When CS2 (#136) is calculated with optB88-vdW, the VRH shear modulus G is 1.77 GPa, the Young's modulus E in the Hill approximation is 4.90 GPa, the C11 is 7.30 GPa, the C12 is 6.94 GPa and the C13 is 5.94 GPa.